Ti₈Cu₃Zn (P4/mmm); r2SCAN meta-GGA; N_3d(E_F) of Ti in states/(eV·Ti atom): 0.54; N_3d(E_F) of Cu in states/(eV·Cu atom): 0.068; N_3d(E_F) of Zn in states/(eV·Zn atom): 0.015
Na₇O₂I₃ (Cmmm); r²SCAN+rVV10; effective mass of electrons: 0.34 m_0